Simulation summary

Crystal, Space group, System, Functional, Computed band gap [eV], experiment
chalcopyrite AgGaTe2, -, -, HSEsol, 1.21, "band gap 1.32 eV (chalcopyrite, direct)"
Cu2CdSn3S8, R-3m, -, DFT-HSE06, 1.53, -
CaBi2HfO6, R3, "(0001) biaxial strain, ε = -3.6%", DFT-r2SCAN, 3.53, -
layered perovskite Sr2Nb2O7, Cmc21, under uniaxial strain of -2.4% in the [001] direction, DFT-HSE06, 4.05, "unstrained Sr2Nb2O7 (layered perovskite, Cmc21): band gap 4.0 eV"